Compound; Symmetry; Method; Refractive index; Birefringence
Na3AsS3; No. 198; r2SCAN, of the electrons alone, at long wavelengths; 2.038; 0.000